Crystal  Symmetry  Case  Theory  Remark  Result  experiment
PbSb2S4  R-3m, #166  -  r²SCAN+rVV10  -  theoretical smallest direct gap 0.719 eV  PbSb2S4 (zinkenite, F5_6 orthorhombic, Pnma): band gap = 1.13 eV (300 K, photoconductivity spectra)
Zn2Hg3Mg2Te7  R3m, #160  biaxially strained by -2.25% in the (10-10) plane  DFT-r2SCAN  -  energy relative to the unstrained cell 7.335 meV/atom; mean in-plane stress, positive in tension -1.568 GPa  -
Mn2NiLi5O8  C2/m, #12  -  r²SCAN+U  -  mean electron effective mass 2.70 electron masses  -
AuAg2K3As2  C2/m, #12  biaxially strained by -2.4% in the (001) plane  DFT-PBEsol  -  theoretical band gap 0.7 eV  -
Al6ZnAg  Amm2, #38  -  DFT-r2SCAN  -  states at the Fermi level 0.36 per eV per atom  -
beta-lanthanum disulphide  -  bromine incorporated on the sulfur sublattice, 4c site (0.39, 0.25, 0.14), most favorable growth conditions for this defect  r²SCAN with HSE06 band edges  -  formation energy with Fermi level at valence band top (charge +1) -0.11 eV; formation energy with Fermi level at valence band top (charge 0) 1.18 eV; formation energy with Fermi level at valence band top (charge -1) 2.80 eV  -
YSnF7  P21/c  S on F's site, site 4e at 0.02 0.74 0.95  r²SCAN with HSE06 band edges  further charges may be stable  unpaired electrons (charge +3) 0.00; unpaired electrons (charge +2) 1; unpaired electrons (charge +1) 0.00; unpaired electrons (charge 0) 1; unpaired electrons (charge -1) 0.00  -
MnLiNaTe2  P3m1, #156  -  r²SCAN+rVV10  -  electron density of states mass 3.4 m_e; effective density of conduction states at 300 K 1.6e+20 per cm³; distance to the next conduction band of its spin 0.08 eV; hole mass 0.86 m_e; hole density of states mass 1.3 m_e; effective density of valence states at 300 K 3.9e+19 per cm³  -